Within r2SCAN with HSE06 band edges, Cr on Cu's site in La3Cu3Sb4 in I-43d (in the growth that favours it most) is found to have a formation energy with Fermi level at valence band top (charge 0) of 0.92 eV and a formation energy with Fermi level at valence band top (charge -1) of 1.83 eV. Cr3RhN in Pm-3m was studied in DFT-r2SCAN, where its elastic constant (C11) equals 322 GPa, its elastic constant (C12) equals 80.6 GPa and its elastic constant (C44) equals 88.1 GPa. Within DFT-r2SCAN, amorphous Si84Ta16 oxide (remark: a learned potential made the glass) is found to have a calculated gap with tail states of 4.285 eV. YTaN2 in Pnma was studied in DFT-r2SCAN, where its elastic constant (C44) equals 150 GPa, its elastic constant (C55) equals 163 GPa and its elastic constant (C66) equals 147 GPa. Within r2SCAN+U, Al4Mo6O15 in P1 is found to have a calculated least direct gap of 1.10 eV. amorphous Ta72Si28 oxide was studied in r2SCAN+rVV10 (remark: a learned potential made the glass), where its density equals 5.97 g/cm³. Within DFT-HSE06, Na5AgAs2S8 in Pm (uniaxial strain ε = -0.75% along [010]) is found to have a calculated band gap of 2.92 eV. C12H8O4 in C2/c was studied in r2SCAN+rVV10 shifted to the HSE06 gap, where its onset of direct absorption at 1 per μm equals 3.11 eV, its calculated onset above band gap equals 0.13 eV, its onset of direct absorption at 10 per μm equals 3.61 eV, its direct absorption at 589 nm equals 0.00 per μm and its efficiency of an ideal solar cell 0.5 μm thick by direct absorption equals 3.2 %.